DFT results

Task: estimate the r²SCAN and r²SCAN+rVV10 result for GeAsP (space group P2$_{1}$) (remark: signs depend on the cell's orientation).
Answer: Pockels coefficient (r43) -0.28 pm/V and Pockels coefficient (r22) 0.03 pm/V

Task: estimate the r²SCAN and r²SCAN+rVV10 result for BaSrCa$_{2}$Sb$_{2}$O (space group I4mm) (remark: signs depend on the cell's orientation).
Answer: Pockels coefficient (r13) -2.92 pm/V, Pockels coefficient (r51) -1.57 pm/V and Pockels coefficient (r33) 1.47 pm/V

Task: estimate the r²SCAN and r²SCAN+rVV10 result for rubidium pentasulfide (space group P2$_{1}$2$_{1}$2$_{1}$) (remark: signs depend on the cell's orientation).
Answer: Pockels coefficient (r41) 1.45 pm/V, Pockels coefficient (r52) 0.87 pm/V and Pockels coefficient (r63) 0.40 pm/V

Q: What does r²SCAN give for CuAlTeS (space group Cc) (remark: signs depend on the cell's orientation)?
A: The Pockels coefficient (r53) is 1.44 pm/V, the Pockels coefficient (r42) is -1.10 pm/V, the Pockels coefficient (r51) is 0.94 pm/V, the Pockels coefficient (r31) is 0.84 pm/V, the Pockels coefficient (r23) is -0.73 pm/V and the Pockels coefficient (r62) is 0.69 pm/V.

Task: estimate the r²SCAN result for Zn2SiO4 (space group I-42m) (remark: signs depend on the cell's orientation).
Answer: Pockels coefficient (r41) 0.27 pm/V

Q: What does r²SCAN give for half-Heusler ScNiSb (remark: signs depend on the cell's orientation)?
A: The Pockels coefficient (r41) is 1.35 pm/V.

Q: What does r²SCAN give for AgAlSiO$_{4}$ (space group I-4) (remark: signs depend on the cell's orientation)?
A: The Pockels coefficient (r13) is 2.03 pm/V, the Pockels coefficient (r51) is 1.30 pm/V, the Pockels coefficient (r63) is -0.56 pm/V and the Pockels coefficient (r41) is -0.50 pm/V.